First-principles data

- NaAu2AlF6 (space group R-3): r2SCAN meta-GGA electron effective mass 0.54 electron masses
- C30H18O6 (space group P-1, #2): r2SCAN+rVV10 electron effective mass 5.10 electron masses
- C16H12O2S2 (space group P21/c, #14): r2SCAN+rVV10 electron effective mass 3.40 electron masses
- RaMgAsH (space group P3m1, #156): HSE06 hybrid DFT electron effective mass 0.30 electron masses
- Rb2TeSe2 (space group Cmc21, #36): r2SCAN+rVV10 electron effective mass 0.53 electron masses
- C32H26Mn2N4O10 (space group P-1, #2): r2SCAN+rVV10 electron effective mass 4.80 electron masses
- Cs4AgBr2Cl (space group P2/m, #10): r2SCAN+rVV10 electron effective mass 0.68 electron masses
- rubidium metatitanate (space group Cmcm, #63): r2SCAN meta-GGA electron effective mass 2.10 electron masses
- aluminum thiophosphate (space group I-4, #82): rSCAN electron effective mass 0.84 electron masses
- Ba2SnTe3 (space group P-3m1, #164): mBEEF electron effective mass 0.32 electron masses
- AgAlSiO4 (space group R3c, #161): r2SCAN meta-GGA electron effective mass 0.63 electron masses
- Sb4O4SeS (space group Pm, #6): SCAN+rVV10 electron effective mass 0.74 electron masses